C$_{2}$H$_{6}$N$_{4}$O$_{4}$PRb in Fdd2, No. 43
functional: r2SCAN+rVV10
average on-site IFC (Rb): 37 N/m
average on-site IFC (C): 925 N/m
average on-site IFC (P): 991 N/m
average on-site IFC (O): 390 N/m
average on-site IFC (N): 789 N/m
average on-site IFC (H): 261 N/m

Mg$_{2}$PtPd in P4/mmm, No. 123
functional: MACE-MPA-0 (machine-learned potential)
remark: doubtful: it relaxed to a cell whose proportions differ from the given one's by over 8%
lowest zone-centre optic mode frequency (negative when imaginary): 96.78 cm^-1